Calculated properties

Calculations on an amorphous Y0.9Al0.1O1.5/4H-SiC gate stack with r²SCAN with hybrid band edges (remark: a learned potential made the glass) yield a valence band offset (hole barrier) of 2.401 eV.